Simulation summary

PET-OMat-S (machine-learned potential) predicts that monoclinic InGaSTe₂ (Cc) has an average volume per atom of 33.0 Å^3/atom. HSE06 predicts that rhombohedral Rb₄Pu₃HfS₈ (R-3m) has a computed band gap Eg of 0.00 eV.